KLiO [Cmce], temperature: 300, bands: hse06, carriers: electrons, doping: 19 / AMSET (r²SCAN's bands fitted to HSE06's, without spin-orbit coupling) / Seebeck coefficient calculated with AMSET at room temperature and an electron concentration of 10¹⁹ cm⁻³ -177 μV/K / AMSET-calculated power factor (PF) at room temperature, maximised over electron concentration 2.5 μW/(cm K²) / peak n-type thermoelectric power factor S²σ at room temperature along the most favorable axis, from AMSET 3.0 μW/(cm K²) / best-to-worst-axis S²σ ratio at room temperature from AMSET, at the electron concentration that maximizes the best-axis S²σ 1.3 / zT_max (n-type, 300 K, assumed κ_lat) 0.07